With HSE06, we obtain for Zn on Ga's site next to interstitial Li in zinc-blende GaAs (F-43m) an E$_b$ (> 0 is attractive) for Fermi energy at the valence band edge of 0.37 eV, an E$_b$ (> 0 is attractive) for Fermi energy at mid-gap of 0.37 eV, an E$_b$ (> 0 is attractive) for Fermi energy at the conduction band edge of 0.37 eV and an E$_b$ (> 0 is attractive) for neutral pair from neutral constituents of 1.71 eV.
With HSE06, we obtain for the $\mathrm{N_{O}}$-$\mathrm{Si_{Y}}$ complex in cubic Y$_2$O$_3$ an E$_b$ (> 0 is attractive) for $\mathrm{N_{O}}^{3+}$ + $\mathrm{Si_{Y}}^{1+}$ → ($\mathrm{N_{O}}$–$\mathrm{Si_{Y}}$)$^{4+}$ of 1.73 eV, an E$_b$ (> 0 is attractive) for $\mathrm{N_{O}}^{2+}$ + $\mathrm{Si_{Y}}^{1+}$ → ($\mathrm{N_{O}}$–$\mathrm{Si_{Y}}$)$^{3+}$ of 1.28 eV, an E$_b$ (> 0 is attractive) for $\mathrm{N_{O}}^{1+}$ + $\mathrm{Si_{Y}}^{1+}$ → ($\mathrm{N_{O}}$–$\mathrm{Si_{Y}}$)$^{2+}$ of 1.38 eV, an E$_b$ (> 0 is attractive) for $\mathrm{N_{O}}^{0}$ + $\mathrm{Si_{Y}}^{1+}$ → ($\mathrm{N_{O}}$–$\mathrm{Si_{Y}}$)$^{1+}$ of 0.83 eV, an E$_b$ (> 0 is attractive) for $\mathrm{N_{O}}^{1-}$ + $\mathrm{Si_{Y}}^{1+}$ → ($\mathrm{N_{O}}$–$\mathrm{Si_{Y}}$)$^{0}$ of 0.94 eV and an E$_b$ (> 0 is attractive) for $\mathrm{N_{O}}^{1-}$ + $\mathrm{Si_{Y}}^{1-}$ → ($\mathrm{N_{O}}$–$\mathrm{Si_{Y}}$)$^{2-}$ of 0.52 eV.
With HSE06, we obtain for the $\mathrm{C_{Si}}$-$\mathrm{V_{Si}}$ complex in Si an E$_b$ (> 0 is attractive) for Fermi energy at the valence band edge of 0.34 eV, an E$_b$ (> 0 is attractive) for Fermi energy at mid-gap of 0.37 eV and an E$_b$ (> 0 is attractive) for neutral pair from neutral constituents of 0.37 eV.
With HSE06, we obtain for the $\mathrm{H_{i}}$-$\mathrm{H_{i}}$ complex in cassiterite (SnO$_2$) an E$_b$ (> 0 is attractive) for $\mathrm{H_{i}}^{1+}$ + $\mathrm{H_{i}}^{1+}$ → ($\mathrm{H_{i}}$–$\mathrm{H_{i}}$)$^{2+}$ of -0.31 eV.
Calculations on the $\mathrm{Sc_{Hf}}$-$\mathrm{Y_{Hf}}$ complex in o-HfO$_2$ (Pca2$_1$) with HSE06 (remark: the host may rearrange around Sc_Hf–Y_Hf(0)) yield an E$_b$ (> 0 is attractive) for neutral pair from neutral constituents of 0.60 eV.
Calculations on the $\mathrm{Ag_{Zn}}$-$\mathrm{Zn_{i}}$ complex in ZnO with r2SCAN yield an E$_b$ (> 0 is attractive) for $\mathrm{Ag_{Zn}}^{1-}$ + $\mathrm{Zn_{i}}^{2+}$ → ($\mathrm{Ag_{Zn}}$–$\mathrm{Zn_{i}}$)$^{1+}$ of 2.02 eV.
With PBE0, we obtain for the $\mathrm{Al_{Si}}$-$\mathrm{C_{N}}$ complex in sinoite (Si$_2$N$_2$O) an E$_b$ (> 0 is attractive) for $\mathrm{Al_{Si}}^{0}$ + $\mathrm{C_{N}}^{0}$ → ($\mathrm{Al_{Si}}$–$\mathrm{C_{N}}$)$^{0}$ of 0.10 eV, an E$_b$ (> 0 is attractive) for $\mathrm{Al_{Si}}^{1-}$ + $\mathrm{C_{N}}^{0}$ → ($\mathrm{Al_{Si}}$–$\mathrm{C_{N}}$)$^{1-}$ of -0.35 eV and an E$_b$ (> 0 is attractive) for $\mathrm{Al_{Si}}^{1-}$ + $\mathrm{C_{N}}^{1-}$ → ($\mathrm{Al_{Si}}$–$\mathrm{C_{N}}$)$^{2-}$ of -1.49 eV.
With r2SCAN, we obtain for interstitial H next to interstitial H in anatase TiO2 (I41/amd) an E$_b$ (> 0 is attractive) for $\mathrm{H_{i}}^{1+}$ + $\mathrm{H_{i}}^{1+}$ → ($\mathrm{H_{i}}$–$\mathrm{H_{i}}$)$^{2+}$ of 0.01 eV.
Calculations on the $\mathrm{Nb_{Mo}}$-$\mathrm{Se_{S}}$ complex in molybdenite (MoS$_2$) (P6$_3$/mmc) with HSE06 yield an E$_b$ (> 0 is attractive) for $\mathrm{Nb_{Mo}}^{1-}$ + $\mathrm{Se_{S}}^{0}$ → ($\mathrm{Nb_{Mo}}$–$\mathrm{Se_{S}}$)$^{1-}$ of -0.04 eV.
With r2SCAN, we obtain for the $\mathrm{Mg_{Si}}$-$\mathrm{V_{N}}$ complex in beta-Si$_3$N$_4$ (P6$_3$/m) an E$_b$ (> 0 is attractive) for $\mathrm{Mg_{Si}}^{0}$ + $\mathrm{V_{N}}^{1+}$ → ($\mathrm{Mg_{Si}}$–$\mathrm{V_{N}}$)$^{1+}$ of 3.16 eV, an E$_b$ (> 0 is attractive) for $\mathrm{Mg_{Si}}^{2-}$ + $\mathrm{V_{N}}^{1+}$ → ($\mathrm{Mg_{Si}}$–$\mathrm{V_{N}}$)$^{1-}$ of 3.03 eV, an E$_b$ (> 0 is attractive) for $\mathrm{Mg_{Si}}^{2-}$ + $\mathrm{V_{N}}^{0}$ → ($\mathrm{Mg_{Si}}$–$\mathrm{V_{N}}$)$^{2-}$ of 1.55 eV and an E$_b$ (> 0 is attractive) for $\mathrm{Mg_{Si}}^{2-}$ + $\mathrm{V_{N}}^{1-}$ → ($\mathrm{Mg_{Si}}$–$\mathrm{V_{N}}$)$^{3-}$ of -0.34 eV.
With HSE06, we obtain for the $\mathrm{Si_{La}}$-$\mathrm{Zr_{La}}$ complex in hexagonal La$_2$O$_3$ (remark: the host may rearrange around Si_La–Zr_La(0)) an E$_b$ (> 0 is attractive) for $\mathrm{Si_{La}}^{1-}$ + $\mathrm{Zr_{La}}^{1+}$ → ($\mathrm{Si_{La}}$–$\mathrm{Zr_{La}}$)$^{0}$ of 0.70 eV.
Calculations on the $\mathrm{N_{C}}$-$\mathrm{Sc_{Si}}$ complex in 4H-SiC with HSE06 yield an E$_b$ (> 0 is attractive) for $\mathrm{N_{C}}^{1+}$ + $\mathrm{Sc_{Si}}^{1-}$ → ($\mathrm{N_{C}}$–$\mathrm{Sc_{Si}}$)$^{0}$ of 1.46 eV.